Co3TiS5 in P-3m1 by r2SCAN+rVV10 -> volume per atom 14.8 Å³ per atom